Calculated properties

Crystal & Space group & System & Theory & Remark & Result \\
\hline
Sr2CdBr6 & P-3 & - & r²SCAN+SOC & - & spin splitting ΔE$_{VB}$ 0.00 meV; spin-splitting parameter α of the valence band 0.00 eV Å; conduction-band spin splitting 0.00 meV; spin-splitting coefficient α$_{CB}$ 0.00 eV Å \\
D022 NbPd$_3$ & No. 139 & - & r²SCAN & - & reflectivity R(λ = 589 nm) 53.88 %; n at 589 nm 4.734; optical constant k at λ = 589 nm 2.860; n at 193 nm 0.940; optical constant k at λ = 193 nm 2.278 \\
sodium niobium selenide (Na$_3$NbSe$_4$) & No. 215 & - & r²SCAN+rVV10 & - & ΔE$_{hull}$ 109 meV per atom; energy of cohesion 3.67 eV per atom; crystal density 2.25 g cm⁻³ \\
gallium telluride (Ga$_2$Te$_3$) & No. 109 & -1.5% biaxial strain in the (001) plane & GGA-PBEsol & - & lowest optical-branch frequency at the BZ center (negative for an imaginary mode) 28.02 cm-1 \\
intermetallic CaTiPt & No. 129 & - & r²SCAN & - & absorption cross section per unit volume of a small sphere in water from 400 to 700 nm 20 μm²/μm³; absorption cross section per unit volume of a small sphere in water from 700 to 1350 nm 7.2 μm²/μm³ \\
Ga2Se2S & Cc & - & r²SCAN+SOC & - & thermopower S (undoped, T = 900 K) -667 μV/K \\
intermetallic MgPd$_4$Cu$_3$(101) & No. 123 & terminated by half a plane of Pd over MgCu, 2 Pd and 2 Cu & r²SCAN & - & vacuum work function 4.20 eV \\
gallium arsenide (GaAs) & - & V$_{As}$–O$_{As}$ center & HSE06 & the host may rearrange around O_As–v_As(0); O_As–v_As can rearrange into a lower defect & total magnetic moment in charge state 0 0 μB \\
NaSr2Ta3O9 & P-3c1 & - & r²SCAN, from the optical spectrum & - & intraband plasma energy ħω_p 3.94 eV \\
Sr$_2$GeO$_4$ & No. 70 & -0.8% uniaxial strain along [100] & rigid-ion Morse (force field) & - & strain-induced change in total energy 0.319 meV per atom; σ$_{uniaxial}$ (tensile > 0) -0.763 GPa \\
Cu3Au-type Ni$_3$In & - & +2.4% uniaxial strain along [001], other dimensions held & r²SCAN & - & avg. NN distance r$_{NN}$ 2.615 Å; min. In–1NN distance 2.615 Å; maximum distance from In to its first-shell neighbors 2.647 Å \\
calcium vanadium oxide (Ca$_3$V$_2$O$_7$) & No. 139 & - & r²SCAN & - & cell length a 3.737 Å; c 19.46 Å; crystal density 4.084 g cm⁻³; avg. NN distance r$_{NN}$ 2.013 Å \\
CrV5(PO4)6 & P1 & - & r²SCAN+U shifted to the HSE06 gap & - & RI (long-wavelength limit) 1.83; ion-clamped dielectric constant 3.37; optical birefringence (λ → ∞) 0.103; birefringence value (Δn) at λ = 589 nm 0.764; direct-transition absorption onset at α = 1 × 10⁴ cm⁻¹ 1.91 eV \\
intermetallic Nb$_{12}$Pd$_3$In & No. 47 & - & r²SCAN & - & bare conduction-electron plasma energy E$_p$ 2.52 eV; unscreened plasma energy (minimum over polarisation directions) 2.09 eV; ħω of the lowest plasmon 17.15 eV; Q$_{LSP}$ (−ε′/ε″) at 633 nm 0.24; opaque-surface solar absorptance α$_{sol}$ 32 %; visible transmittance T$_{vis}$ at a film thickness of 10 nm 13 % \\
Al$_5$As$_3$Se$_3$ & No. 25 & - & GGA-PBEsol & - & formation energy per atom -0.59 eV per atom \\
BaTeO$_3$ & No. 76 & temperature: 300 & Boltzmann equation in r²SCAN & - & average frequency-normalised phonon linewidth at 300 K (Boltzmann transport, r2SCAN) 21.98 % \\
scandium palladium boride (ScPdB$_3$) & No. 187 & (0001) face & r²SCAN & on the first side of (0001), next to Pd & dissociative adsorption barrier of gas-phase H$_2$O (r2SCAN) 0.34 eV; dissociation barrier of adsorbed H$_2$O (r2SCAN) 0.77 eV; E$_{TS}$ for H$_2$O dissociation in r2SCAN 0.34 eV; adsorption energy ΔE$_{ads}$ of H$_2$O dissociated into neighboring fragments, calculated with r2SCAN -0.48 eV \\
ordered CdSe$_{0.5}$Te$_{0.5}$ & No. 8 & Bi$_{Se}$ (site 4 of 4), 1 in 8 & r²SCAN & - & cell length a 30.52 Å; b-axis lattice constant 4.539 Å; c 7.814 Å; average nearest-neighbor distance at the 4-coordinate dopant site 2.864 Å; change in average atomic volume 1.732 % \\
La12Ga5Al & Immm & - & r²SCAN & - & mean Bader basin volume V$_{Bader}$ of La 31.0 Å^3; mean Bader basin volume V$_{Bader}$ of Ga 31.4 Å^3; mean Bader basin volume V$_{Bader}$ of Al 44.4 Å^3 \\
KLi$_2$BN$_2$ & No. 139 & - & r²SCAN & - & CBM effective mass 0.51 m_e \\
intermetallic Nb$_{15}$W & No. 65 & - & r²SCAN & - & bulk resistivity times mean free path along the axis where the product is largest 6.53 ×10⁻¹⁶ Ω m² \\
strontium zinc silicide (SrZnSi) & No. 194 & - & r²SCAN & - & ε″ (interband, 0.5 eV) 12; ε″ (interband, 0.75 eV) 4.8; ε″ (interband, 1 eV) 6.0; ε″ (interband, 1.25 eV) 9.9; ε″ (interband, 1.5 eV) 12; ε″ (interband, 2 eV) 19 \\
Rb$_8$O$_3$Br$_2$ & No. 186 & - & r²SCAN+rVV10 & - & shortest Rb–O distance 2.69 Å; shortest Rb–Br distance 3.26 Å \\
barium strontium platinum bromide (BaSrPtBr) & No. 11 & on the lattice of BaSrPtI & r²SCAN & - & lowest optical-branch frequency at the BZ center (negative for an imaginary mode) 30.83 cm-1 \\